Calculated properties

HfGe3O8 [Amm2] by DFT-PBEsol => cell volume (24 atoms) 248.7 Å³, volume per atom 10.36 Å³
Fe4Co3Pt2 [Imm2] by DFT-r2SCAN => cell volume (18 atoms) 226.7 Å³, volume per atom 12.59 Å³
YPtSi [P-6m2] by DFT-r2SCAN => cell volume 457.2 Å³, number of formula units Z 8
V2O5 [C2/m] by r²SCAN+D4 => cell volume (56 atoms) 683.2 Å³, volume per atom 12.20 Å³
Si2As2Te [Cmc21] by DFT-r2SCAN => cell volume 509.6 Å³, number of atoms in the cell 20
Ti3IrGa2 [C2/c] by DFT-r2SCAN => cell volume (24 atoms) 369.1 Å³
Ag2HgSnTe2S2 [P1] by r²SCAN+rVV10 => cell volume 227.4 Å³, number of atoms in the cell 8
Na2SnCl6 [Fm-3m] by MACE-MPA-0 (machine-learned potential) => cell volume (36 atoms) 998.4 Å³
ordered Cd0.5Zn0.5In2O4 [F-43m] by DFT-PBEsol => cell volume 744.5 Å³, number of atoms in the cell 56, volume per atom 13.29 Å³
W2SeO9 [Cmmm] by PET-OMAD-S (machine-learned potential) => cell volume (24 atoms) 335.8 Å³
DyNiSb [F-43m] by HSEsol => cell volume (Z = 4) 242.9 Å³, volume per atom 20.24 Å³
SnH2F2 [C2/c] by r²SCAN+D3(BJ) (remark: doubtful) => cell volume (20 atoms) 247.8 Å³
AgSiAsS4 [P2_1] by DFT-r2SCAN => cell volume (Z = 2) 328.3 Å³, volume per atom 23.45 Å³
Li2MgGeO4 [Pmn21] by DFT-r2SCAN => cell volume 171.7 Å³, number of formula units Z 2
W2FePd [P-1] by DFT-r2SCAN => cell volume 711.4 Å³, number of atoms in the cell 48
MnNi3Ga2 [P-3m1] by DFT-PBEsol => cell volume (Z = 1) 70.40 Å³
V3H [C2/m] by DFT-r2SCAN => cell volume 169.9 Å³, number of formula units Z 4, volume per atom 10.62 Å³
ordered Sc0.5Ga0.5N [R-3m] by DFT-r2SCAN => cell volume (hexagonal axes) 124.4 Å³, number of atoms in the cell 12
CaCu4P2 [R-3m] by r²SCAN+rVV10 => cell volume (hexagonal axes, Z = 3) 305.1 Å³
K2NaAgAl4S8 [P2_1/c] by r²SCAN+rVV10 => cell volume 1442 Å³, number of formula units Z 4, volume per atom 22.53 Å³
NaYMn2O6 [P-6m2] by DFT-PBE => cell volume (10 atoms) 113.5 Å³
Na2Ni3S4 [R-3m] by DFT-r2SCAN => cell volume (hexagonal axes) 518.9 Å³, number of atoms in the cell 27, volume per atom 19.22 Å³
HfPt5Ge [P4/mmm] by DFT-r2SCAN => cell volume (7 atoms) 113.9 Å³
Cs2ZnI2Br2 [Ama2] by r²SCAN+rVV10 => cell volume (28 atoms) 1186 Å³, volume per atom 42.36 Å³
La4LuSc3O12 [P-1] by DFT-PBEsol => cell volume 268.0 Å³, number of atoms in the cell 20, volume per atom 13.40 Å³
Co2Pd2Ni3 [C2/m] by EAM (force field) => cell volume 171.8 Å³, number of formula units Z 2, volume per atom 12.27 Å³
Li2NiH4 [I4/mmm] by MACE-MPA-0+D3(BJ) (machine-learned potential) => cell volume 109.4 Å³, number of atoms in the cell 14
AlFe2Si [Fm-3m] by SevenNet-0 (machine-learned potential) => cell volume (16 atoms) 176.2 Å³
Nb4Pt [Fmmm] by DFT-PBEsol => cell volume (Z = 4) 339.0 Å³, volume per atom 16.95 Å³
RbScS2 [R-3m] by r²SCAN+rVV10 => cell volume (hexagonal axes) 287.8 Å³, number of formula units Z 3
NaLiTe [P4/nmm] by rSCAN => cell volume 151.1 Å³, number of formula units Z 2
Al4TeSeS2 [P3m1] by r²SCAN+D3(BJ) => cell volume 197.2 Å³, number of formula units Z 1